HfAg₂ (P6/mmm) was studied in DFT (PBEsol), where its unit-cell volume (Z = 1) equals 53.41 Å³ and its volume per atom equals 17.80 Å³. KYSiSe₂S₂ (P2₁) was studied in DFT (PBEsol), where its unit-cell volume equals 359.1 Å³, its number of formula units Z equals 2 and its volume per atom equals 25.65 Å³. Within rigid-ion Morse (force field), MgSiO₃ (R32) is found to have a unit-cell volume (hexagonal axes) of 273.1 Å³ and a number of formula units Z of 6. PtAl2 (I4/mmm) was studied in r2SCAN meta-GGA, where its unit-cell volume equals 89.96 Å³ and its number of atoms in the cell equals 6. zinc-blende GaAs (F-43m) was studied in DFT-LDA, where its unit-cell volume equals 177.7 Å³, its number of formula units Z equals 4 and its volume per atom equals 22.21 Å³. Within r2SCAN meta-GGA, Mo₂RuCu (P4mm) is found to have a unit-cell volume of 56.78 Å³ and a number of atoms in the cell of 4. Within r2SCAN+rVV10, ScInS₃ (P2₁/m) is found to have a unit-cell volume (Z = 2) of 220.1 Å³. LaCuAsO (P4/nmm) was studied in r2SCAN meta-GGA, where its unit-cell volume equals 143.6 Å³, its number of atoms in the cell equals 8 and its volume per atom equals 17.95 Å³. ZnGeAsP (Cc) was studied in r2SCAN+rVV10, where its unit-cell volume equals 334.9 Å³ and its number of formula units Z equals 4. SrSeO₃ (P2₁/m) was studied in DFT (PBEsol), where its unit-cell volume (Z = 2) equals 151.0 Å³. BAlAsSb (Pmm2) was studied in DFT-LDA, where its unit-cell volume (4 atoms) equals 80.12 Å³ and its volume per atom equals 20.03 Å³. Zn₆Te₅S (P31m) was studied in PET-OMAD-S (machine-learned potential), where its unit-cell volume (Z = 1) equals 316.2 Å³. Within HISS+SOC, Hf3WCN3 (Amm2) is found to have a unit-cell volume of 180.7 Å³ and a number of formula units Z of 2. RuRhGaGe₂ (P4̄c2) was studied in r2SCAN meta-GGA, where its unit-cell volume equals 307.6 Å³, its number of formula units Z equals 4 and its volume per atom equals 15.38 Å³. Within DFT (PBE), δ-TaN (Fm-3m) is found to have a unit-cell volume (Z = 4) of 86.11 Å³. Within PBE+D3, In₂BP₂As (I4̄m2) is found to have a unit-cell volume of 256.5 Å³ and a number of formula units Z of 2.